Simulation summary

formula & space group & system & functional & remark & paramagnet's electronic thermal conductivity at 600 K by DMFT [W/(m K)] \\
\hline
NiPtO2 & R-3m & double counting: following, bands: r2scan, kelvin: 600 & r²SCAN+DMFT at 600 K & with mostly assumed scattering & 67.7 \\